Calculated properties

Q: What does DFT-r2SCAN give for SnMgLa in Pnma?
A: The calculated energy band gap is 0.00 eV.

Q: What does mBJ give for antifluorite potassium sulfide?
A: The calculated energy band gap is 5.12 eV.

Task: estimate the AM05 result for Mg3Sb2 in P-3m1.
Answer: calculated energy band gap 0.19 eV
In the lab, Mg3Sb2 (P-3m1) shows a band gap of 0.8 eV.

Q: What does DFT-HSE06 give for SrBeO2 in I-42d?
A: The calculated energy band gap is 6.40 eV.

Task: estimate the DFT-HSE06 result for AgSiAsTe in I212121.
Answer: calculated energy band gap 1.17 eV

Task: estimate the HSE06@PBE result for SnZnPbSe4 in I-4 (+2% axial strain along [001] at fixed cross-section).
Answer: calculated energy band gap 1.21 eV

Task: estimate the r2SCAN+rVV10 result for uranyl metaborate in C2/c.
Answer: calculated energy band gap 2.77 eV

Q: What does DFT-HSE06 give for Be3O(BO3)Br in C2?
A: The calculated energy band gap is 6.04 eV.